According to r²SCAN, Mg₃Ni₂Pd in P4/mmm, no. 123 has an abs. cross section per particle volume (small sphere in water, 400–700 nm) of 23 μm²/μm³ and an abs. cross section per particle volume (small sphere in water, 700–1350 nm) of 4.9 μm²/μm³. According to r2SCAN + SOC, holes in Ba₃Zr₂TiO₉ in P3̄m1, no. 164 has a Seebeck coefficient at 600 K and a carrier concentration of 1e+18 cm⁻³ of 811 μV/K, a Seebeck coefficient at 600 K and a carrier concentration of 1e+19 cm⁻³ of 613 μV/K, a Seebeck coefficient at 600 K and a carrier concentration of 1e+20 cm⁻³ of 415 μV/K and a Seebeck coefficient at 600 K and a carrier concentration of 1e+21 cm⁻³ of 218 μV/K.